Simulation summary

Within r2SCAN meta-GGA, InRh3O6 (Cmmm) is found to have a ρ of 7.65 g/cc.